Computed values

1. WSTe (space group P63mc): PET-OMat-S+D3(BJ) (machine-learned potential) cell volume V (6 atoms) 123.6 Å³